1. GdTaSi (No. 129), 155Gd Mössbauer parameters: r2SCAN gadolinium isomer shift δIS (rel. to source in SmPd3 matrix) 0.41 mm/s, quadrupolar coupling constant at the Gd nucleus -3.54 mm/s, gadolinium electric field gradient (Vzz) -8.04 ×10²¹ V/m², EFG asymmetry (Gd) 0.00